Simulation summary

When monoclinic In6Ga2Te3Se3S2 in No. 8 is calculated with MACE-MPA-0+D3(BJ) (machine-learned potential), the unit cell volume is 956.1 Å³ and the number of formula units Z is 2.
We ran PET-OMat-S+D3(BJ) (machine-learned potential) on trigonal Se in P3221 and found that its unit cell volume (3 atoms) is 75.87 Å³.
We ran SevenNet-l3i5 (machine-learned potential) on ScSn2TaO6 in Pmm2 and found that its unit cell volume is 141.9 Å³ and its number of formula units Z is 1.
We ran PET-MAD-S 1.6 (machine-learned potential) on tetragonal In4SbTe3 in No. 139 and found that its unit cell volume (Z = 2) is 472.9 Å³.
When monoclinic Rb6MnInO6 in No. 4 is calculated with r2SCAN+U, the unit cell volume is 597.5 Å³, the number of formula units Z is 2 and the volume per atom is 21.34 Å³.
When tetragonal LaMgAg in No. 139 is calculated with rSCAN, the unit cell volume (12 atoms) is 314.4 Å³ and the volume per atom is 26.20 Å³.
When tetragonal Ca2TiVO6 in No. 123 is calculated with PBEsol, the unit cell volume (10 atoms) is 109.7 Å³.
We ran PBE+D3(BJ) on trigonal HfSeTe in No. 156 and found that its unit cell volume is 79.25 Å³ and its number of atoms in the cell is 3.
When 2H-GaSb is calculated with rev-vdW-DF2, the unit cell volume (Z = 2) is 120.5 Å³.
When ScV3O9 in C2/c is calculated with r2SCAN+U, the unit cell volume is 855.9 Å³ and the number of formula units Z is 4.
When trigonal Lu2TaC2 in No. 164 is calculated with r2SCAN+rVV10, the unit cell volume is 77.85 Å³ and the number of atoms in the cell is 5.
We ran r2SCAN+U on triclinic NiPdF5 in No. 2 and found that its unit cell volume is 186.8 Å³, its number of atoms in the cell is 14 and its volume per atom is 13.34 Å³.
When Ge4SSe3 in Pm is calculated with r2SCAN+rVV10, the unit cell volume is 183.3 Å³ and the number of atoms in the cell is 8.
We ran LDA on rock-salt SrS in No. 225 and found that its unit cell volume (8 atoms) is 206.4 Å³.
We ran r2SCAN on ZrTiO4 in P21 and found that its unit cell volume is 128.7 Å³ and its number of atoms in the cell is 12.
We ran r2SCAN on monoclinic Mn2Fe2Se5 in No. 8 and found that its unit cell volume (18 atoms) is 454.1 Å³.